AM05+U predicts that zinc-blende beryllium selenide (space group F-43m, No. 216) has a reciprocal of the direction-averaged inverse hole effective mass of 0.355 mₑ.